{"formula": "La3AgSiS7", "sg": "P63", "case": "P on Si's site", "xc": "r2SCAN with HSE06 band edges", "remark": "further charges may be stable", "charge-state transition level (+1/−1) referenced to the VBM [eV]": 2.23, "charge-state transition level (+1/−1) under the CBM [eV]": 0.57, "charge-state transition level (−1/−3) referenced to the VBM [eV]": 2.61, "charge-state transition level (−1/−3) under the CBM [eV]": 0.19}
{"formula": "Cu₂MgSiTeSe₃", "sg": "No. 8", "case": "nitrogen incorporated on the selenium sublattice (NSe), 2a position with (x, y, z) = (0.89, 0, 0.74)", "xc": "r2SCAN with HSE06 band edges", "remark": "further charges may be stable", "ZPL energy for electron capture by the 0 charge state [eV]": 1.26, "relaxation energy for electron capture in charge state 0 [eV]": 0.09, "luminescence peak if a centre of charge 0 captures an electron radiatively [eV]": 1.18, "300 K emission peak width (FWHM) for capture of a CBM electron by the 0 charge state [eV]": 0.16}
{"formula": "NaLa₂PaSe₆", "sg": "No. 146", "xc": "r2SCAN+rVV10 shifted to the HSE06 gap", "n_⊥c (λ = 589 nm)": 2.64, "RI at 589 nm (along c)": 2.62}
{"formula": "CaC2", "sg": "I4/mmm", "experiment": "density = 2.22 g/cm³ (specific gravity)", "xc": "r²SCAN", "energy above the convex hull [meV atom⁻¹]": 94, "energy of cohesion [eV per atom]": 5.91, "calculated density [g cm⁻³]": 2.23}
{"formula": "BeZnSi2P4", "sg": "I-4", "case": "Be vacancy", "xc": "r2SCAN with HSE06 band edges", "remark": "further charges may be stable", "charge-state transition level (+2/−1) referenced to the VBM [eV]": 0.49, "charge-state transition level (+2/−1) under the CBM [eV]": 1.48, "charge-state transition level (−1/−2) referenced to the VBM [eV]": 0.69, "charge-state transition level (−1/−2) under the CBM [eV]": 1.28}
{"formula": "CsAuSe", "sg": "No. 63", "xc": "r2SCAN+rVV10 shifted to the HSE06 gap", "zero-frequency electronic refractive index": 2.20, "electronic dielectric constant": 4.83, "RI at 589 nm": 2.32, "optical anisotropy Δn in the long-wavelength limit": 0.371, "birefringence at 589 nm": 0.457, "Abbe coefficient": 12}
{"formula": "GdOBr", "sg": "No. 129", "xc": "r2SCAN+rVV10", "O quadrupolar coupling magnitude [MHz]": 0.458, "maximum oxygen nuclear quadrupole resonance (NQR) frequency [MHz]": 0.137, "main component V_zz of the EFG tensor at Br [×10²¹ V/m²]": -6.71, "Br-site field-gradient asymmetry parameter": 0.00, "Br quadrupolar coupling magnitude [MHz]": 50.1, "maximum bromine nuclear quadrupole resonance (NQR) frequency [MHz]": 25.0}
{"formula": "Cu₃Mg₂SbO₆", "sg": "No. 167", "xc": "r²SCAN", "main component V_zz of the EFG tensor at Cu [×10²¹ V/m²]": -8.24, "Cu-site field-gradient asymmetry parameter": 0.09, "Cu quadrupolar coupling magnitude [MHz]": 43.8, "maximum copper nuclear quadrupole resonance (NQR) frequency [MHz]": 21.9, "main component V_zz of the EFG tensor at Mg [×10²¹ V/m²]": 0.98, "Mg-site field-gradient asymmetry parameter": 0.00}
{"formula": "Cs₂CdU₃S₈", "sg": "No. 160", "xc": "r2SCAN+rVV10", "m_h* (ab plane) [m_0]": 14}
{"formula": "KNaLiP", "sg": "R3m", "xc": "GGA-PBEsol", "softest optical mode frequency at q = 0 (negative if unstable) [cm-1]": 97.30, "directionally averaged lattice thermal conductivity κ_L at 300 K [W m⁻¹ K⁻¹]": 1.548, "κ_lat ⊥ c at 300 K [W m⁻¹ K⁻¹]": 1.851, "c-axis component of the lattice thermal conductivity tensor at 300 K [W m⁻¹ K⁻¹]": 0.940, "average lattice thermal conductivity of the isotopically pure crystal at 300 K [W m⁻¹ K⁻¹]": 1.554}
{"formula": "Mo(110)/Hf-terminated SrHfO₃(101) interface", "xc": "r2SCAN+rVV10", "remark": "this method failed a lab check: a work of adhesion's change between two substrates", "separation work [J/m²]": 1.80, "metal–substrate work of adhesion W_a (not exceeding 2σ_metal) [J/m²]": 1.80, "contact angle θ [degrees]": 118}
{"formula": "C₁₃H₁₁BrF₃NO₄", "sg": "No. 2", "xc": "HSE", "calculated minimum direct band gap [eV]": 4.31, "calculated E_g^SOC [eV]": 4.30}
{"formula": "BaSe(100)/AlInN₂(010) [wurtzite (10-10)] heterointerface", "xc": "r2SCAN+rVV10 with HSE06 band edges", "valence band offset ΔE_v (positive if lower in AlInN₂) [eV]": 0.488, "conduction band offset ΔE_c (positive if lower in AlInN₂) [eV]": 0.641}
{"formula": "Tm₆CoBi₂", "sg": "No. 189", "xc": "r2SCAN+rVV10", "remark": "metallic, and in good metals electrons carry most of the heat", "B/G": 1.86, "longitudinal wave speed c_L [km/s]": 3.28, "transverse sound velocity [km/s]": 1.84, "average sound speed v_avg [km/s]": 2.05, "Debye temperature θ_D [K]": 206, "κ_min [W m⁻¹ K⁻¹]": 0.44}
{"formula": "KNa₂VF₆", "sg": "No. 14", "xc": "r2SCAN+U", "m*_DOS (electrons) [m_0]": 13, "conduction band effective density of states N_c at 300 K [cm^-3]": 1.2e+21, "separation between the lowest conduction band and the next one of the same spin [eV]": 0.00, "energy distance to the bottom of the conduction band of opposite spin [eV]": 1.24, "density of states effective mass of holes [m_0]": 17, "N_v at 300 K [cm^-3]": 1.8e+21}
{"formula": "ZrP₂Se₆", "sg": "No. 146", "xc": "r2SCAN+rVV10 and r2SCAN", "remark": "signs depend on the cell's orientation", "piezoelectric charge constant (d11) [pC/N]": 0.1, "piezoelectric charge constant (d14) [pC/N]": -2.0, "piezoelectric charge constant (d15) [pC/N]": 2.1, "piezoelectric charge constant (d22) [pC/N]": 2.6, "piezoelectric charge constant (d31) [pC/N]": 0.1, "piezoelectric charge constant (d33) [pC/N]": -0.6}
{"formula": "RuCuZnSn", "sg": "No. 216", "xc": "r²SCAN", "average volume per atom [Å3/atom]": 15}
{"formula": "Ti₂PtRuSi₂", "sg": "No. 31", "xc": "GGA-PBEsol", "softest optical mode frequency at q = 0 (negative if unstable) [cm-1]": 94.68}
{"formula": "B7P3As2Sb2", "sg": "R3m", "xc": "TASK", "harmonic mean of the directional hole effective masses [m_0]": 0.293}
{"formula": "YSc₃P₄", "sg": "No. 65", "xc": "r²SCAN", "ε_1 at 633 nm": 8.1, "imaginary part of the dielectric function at 633 nm": 13}
{"formula": "Cs₃Sr₂UTe₆", "sg": "No. 12", "xc": "r2SCAN+rVV10", "energy above the convex hull [meV atom⁻¹]": 6, "energy of cohesion [eV per atom]": 3.75, "calculated density [g cm⁻³]": 5.17, "DFT+SOC formation energy [eV per atom]": -1.487}
{"formula": "Ta₆FeRu", "sg": "No. 139", "xc": "r²SCAN", "magnetization M [μB/atom]": 0.0}
{"formula": "monazite-type CaSO₄", "case": "temperature: 600 K", "xc": "r²SCAN", "Λ_median of heat-carrying phonons [nm]": 2.2, "thermal-conductivity-weighted median phonon group velocity [km/s]": 2.9, "median relaxation time of heat-carrying phonons [ps]": 0.85}
{"formula": "C₁₄H₁₁N₃O₂S", "sg": "No. 2", "xc": "r2SCAN+rVV10", "mean C Bader volume [Å^3]": 9.9, "mean H Bader volume [Å^3]": 6.4, "mean O Bader volume [Å^3]": 13.5, "mean N Bader volume [Å^3]": 13.2, "mean S Bader volume [Å^3]": 28.7}